Simulation summary

We ran LDA on ordered Cd0.5Hg0.5Se (P-4m2) (remark: doubtful: it includes the strain energy of another functional's geometry) and found that its energy of mixing from CdSe and HgSe in the F-43m structure is 3.897 meV/atom.